Simulation summary

Bi2Rb3ScSe6 [No. 12] was studied in r²SCAN+rVV10, where its mean Bader basin volume (Rb) equals 28.2 Å³, its mean Bader basin volume (Bi) equals 23.9 Å³, its mean Bader basin volume (Sc) equals 11.3 Å³ and its mean Bader basin volume (Se) equals 36.4 Å³.